First-principles data

We ran HSEsol on Ni3Pt2 (No. 139) and found that its D(E) averaged from about 0.2 eV below to about 0.2 eV above EF is 0.394 states/eV per atom, its spin polarisation near the Fermi level is -32.52 % and its largest single-site spin moment (m_max) is 1.158 μ_B.
When Mo3W2Al (P4/mmm) is calculated with PBEsol, the D(E) averaged from about 0.2 eV below to about 0.2 eV above EF is 0.935 states/eV per atom, the Voigt–Reuss–Hill shear modulus is 97.59 GPa, the Young's modulus E in the Hill approximation is 258.2 GPa, the elastic modulus C11 is 407.9 GPa, the elastic modulus C12 is 162.7 GPa and the elastic modulus C13 is 183.3 GPa.
We ran PBEsol on Sc4O (No. 221) (remark: doubtful) and found that its D(E) averaged from about 0.2 eV below to about 0.2 eV above EF is 1.623 states/eV per atom.
When CoIr4(10-11) surface (No. 166) (9.3 Å film) is calculated with r2SCAN, the D(E) averaged from about 0.2 eV below to about 0.2 eV above EF is 1.131 states/eV per atom, the spin polarisation near the Fermi level is -7.87 % and the largest single-site spin moment (m_max) is 2.099 μ_B.
We ran PBEsol on Al2AgCuCo4 (No. 65) (+1.5% biaxial strain in the (001) plane) and found that its D(E) averaged from about 0.2 eV below to about 0.2 eV above EF is 1.293 states/eV per atom, its spin polarisation near the Fermi level is -74.39 %, its largest single-site spin moment (m_max) is 1.111 μ_B, its E(ε) − E(0) is 3.837 meV per atom and its ⟨σ∥⟩ (tension positive) is 3.308 GPa.
When PbHg4S3Se2 (C2/m) is calculated with PBEsol, the D(E) averaged from about 0.2 eV below to about 0.2 eV above EF is 0.179 states/eV per atom.
When Ti4CN3 (No. 164) is calculated with r2SCAN, the D(E) averaged from about 0.2 eV below to about 0.2 eV above EF is 0.330 states/eV per atom.
When Mn8Ge (No. 139) (+1.6% biaxial strain in the (001) plane, other dimensions held) is calculated with MS-PBEl, the D(E) averaged from about 0.2 eV below to about 0.2 eV above EF is 1.021 states/eV per atom.
We ran HSE12s on LaAuGa6 (P4/mmm) (at 10 GPa) and found that its D(E) averaged from about 0.2 eV below to about 0.2 eV above EF is 0.179 states/eV per atom.
We ran N12 on Ta4GeSiN2 (P-6m2) and found that its D(E) averaged from about 0.2 eV below to about 0.2 eV above EF is 0.421 states/eV per atom.
When Mg3Pt2Au (P4/mmm) is calculated with LDA, the D(E) averaged from about 0.2 eV below to about 0.2 eV above EF is 0.248 states/eV per atom.
When purple plague (Al2Au) is calculated with LDA, the D(E) averaged from about 0.2 eV below to about 0.2 eV above EF is 0.303 states/eV per atom and the average band velocity magnitude at EF is 10.91 10⁵ m/s.